{"formula": "C3N4Ti8", "sg": "C2/m, monoclinic", "xc": "r2SCAN meta-GGA", "colour CIELAB (L*)": 75, "colour CIELAB (a*)": 5, "colour CIELAB (b*)": 10, "colour CIELAB (C*)": 11}
{"formula": "DyS4ScTl2", "sg": "P2/m, monoclinic", "xc": "r2SCAN shifted to the HSE06 gap", "remark": "4f levels left out", "calculated onset above band gap [eV]": 1.44, "onset of direct absorption at 10 per μm [eV]": 3.34, "direct absorption at 589 nm [per μm]": 0.00, "efficiency of an ideal solar cell 0.5 μm thick by direct absorption [%]": 2.9}